DFT results

| Crystal | Symmetry | System | Theory | Remark | Result | expt. |
|---|---|---|---|---|---|---|
| monoclinic Na2 S6 Sn2 U1 | C2/m, monoclinic | - | HSE06 | - | calculated smallest valence-to-conduction band separation at the same k-point 1.37 eV; calculated E_gap with SO coupling 1.10 eV; calculated E_g^dir (with SOC) 1.10 eV | - |
| tetragonal Ga1 Pt6 Sn1 | I-42m, tetragonal | - | r2SCAN | - | mean Bader atomic volume of platinum 16.9 Å3; mean Bader atomic volume of gallium 10.8 Å3; mean Bader atomic volume of tin 12.9 Å3 | - |
| Os (0001) on a GaPO4 (01−12) (berlinite type) substrate | - | - | r2SCAN+rVV10 | this method failed a lab check: a work of adhesion's change between two substrates | interface separation energy 1.64 J m⁻²; adhesion energy W_ad (capped at twice the metal's surface energy) 1.64 J m⁻²; angle of contact 123 degrees | - |
| La3CuSiS7 | P63 | - | r2SCAN | - | Fröhlich coupling constant α for electrons 1.73; electron-polaron binding energy E_b 57 meV; polaron-renormalized electron effective mass 1.3 m_0; dimensionless Fröhlich hole–phonon coupling constant 2.65; E_bind of the hole polaron 87 meV | - |
| y-Y2Si2O7 | - | Cl atom occupying an O lattice site (Cl_{O}), 4f site at (0.33, 0.08, 0.59) | r2SCAN with HSE06 band edges | further charges may be stable | E_ZPL (hole capture, initial charge -1) 5.14 eV; lattice relaxation energy for hole capture by the -1 charge state 2.00 eV; average vibrational quantum for hole capture by a center of charge -1 53 meV; crossing-point barrier for nonradiative multiphonon hole capture by the center in charge state -1 1.24 eV; luminescence peak if a centre of charge -1 captures a hole radiatively 3.14 eV; emission bandwidth at 300 K for hole capture by a center of charge -1 0.87 eV | - |
| trigonal Hf2 Se10 Sn1 V2 | P-3m1, trigonal | - | rVV10 | - | net spin moment 0.15 Bohr magnetons per atom | - |
| RbSrNpBr6 | P-31c | - | r2SCAN+rVV10 | - | distance between the nearest neptunium and bromine atoms 2.90 Å; distance between the nearest strontium and bromine atoms 3.03 Å; distance between the nearest rubidium and bromine atoms 3.39 Å | - |
| h-BN | - | S atom occupying a N lattice site (S_{N}) | HSE06 | The perfect crystal gains by a distortion that a defect or a carrier set off in another calculation, so it is probably unstable at 0 K, and these numbers are for the undistorted form | donor level (+/0) above E_v 4.06 eV; donor ionization energy (+/0) 0.82 eV; acceptor ionization energy (0/-) 4.68 eV; acceptor level (0/-) below E_c 0.19 eV | BN (cubic, F-43m): defect level below the conduction band 0.32 eV (single crystal, for S, donor, activation energy) |
| tetragonal Co1 Ge3 La1 | I4mm, tetragonal | - | revPBE+D3 | - | spin moment of cobalt 0.00 μB | - |
| Zn2PaNpO8 | C2/m | - | r2SCAN | - | zinc 3d occupation number per atom 9.9; Zn 3d-band center vs. VBM (occupied states) -4.65 eV; protactinium 6d occupation number per atom 1.5; Pa 6d-band center vs. VBM (occupied states) -3.31 eV; protactinium 5f occupation number per atom 1.5; Pa 5f-band center vs. VBM (occupied states) -1.71 eV | - |
| tetragonal Cu2 O4 Si1 | I-42d, tetragonal | - | MS-B86bl | - | net spin moment 0.29 Bohr magnetons per atom | - |
| ordered Hf0.75Ti0.25Te2 | - | atomically thin sheet | LDA | doubtful | vacuum work function 5.13 eV | - |
| Mn4Al11 | P-1 | (-111) surface | r2SCAN | - | surface formation energy 1.49 J m⁻² | - |
| melt-quenched amorphous Zr27.6Hf8.3O48.7N15.4 | - | - | r2SCAN+rVV10 | a learned potential made the glass | density (d) 6.588 g/cc; Young's modulus E 157.039 GPa; mean cationic coordination number ⟨CN⟩ 6.260; average bond length d_avg 2.148 Å; formation energy -3.166 eV per atom | - |
| NaGa3Te5 | R32 | - | HSE06 | - | calculated smallest valence-to-conduction band separation at the same k-point 1.89 eV; calculated E_gap with SO coupling 1.60 eV; calculated E_g^dir (with SOC) 1.65 eV | - |
| rhombohedral Ga1 O3 Sb1 | R-3, rhombohedral | T = 300 K | r2SCAN+rVV10 | - | Λ_median of heat-carrying phonons 190 nm; median group velocity v_g of the heat carriers 3.2 km/s; median relaxation time τ of the heat carriers 54 ps | - |